DFT results

Calculations on CaGaSi (P-6m2, hexagonal) with DFT-r2SCAN yield a ħω_p of 4.51 eV, a √⟨v_F²⟩ of 7.58 ×10⁵ m/s, a ρ·λ of 18.6 ×10⁻¹⁶ Ω m², a minimum unscreened plasma frequency of 3.55 eV, a highest plasma frequency ω_p in any direction of 4.93 eV and an electrical resistivity times electron mean free path (ρ·λ) for transport along the best axis of 15.8 ×10⁻¹⁶ Ω m².

With DFT-r2SCAN, we obtain for Ca2CuIn3 (Pmm2, orthorhombic) a ħω_p of 4.93 eV, a √⟨v_F²⟩ of 8.38 ×10⁵ m/s, a ρ·λ of 18.0 ×10⁻¹⁶ Ω m², a minimum unscreened plasma frequency of 3.23 eV, a highest plasma frequency ω_p in any direction of 7.12 eV and an electrical resistivity times electron mean free path (ρ·λ) for transport along the best axis of 9.69 ×10⁻¹⁶ Ω m².

With DFT-r2SCAN, we obtain for TiMnRuRh (F-43m, cubic) a ħω_p of 3.81 eV, a √⟨v_F²⟩ of 2.92 ×10⁵ m/s and a ρ·λ of 11.7 ×10⁻¹⁶ Ω m².

Calculations on Y2PdPt3Al4 (P-4m2, tetragonal) with DFT-r2SCAN yield a ħω_p of 4.30 eV, a √⟨v_F²⟩ of 4.25 ×10⁵ m/s, a ρ·λ of 12.7 ×10⁻¹⁶ Ω m², a minimum unscreened plasma frequency of 2.88 eV, a highest plasma frequency ω_p in any direction of 4.86 eV and an electrical resistivity times electron mean free path (ρ·λ) for transport along the best axis of 9.95 ×10⁻¹⁶ Ω m².